According to GFN1-xTB (tight binding), SiGe (space group P-3m1) has a relative energy vs. the sphalerite-type polymorph of -4.77 meV per atom.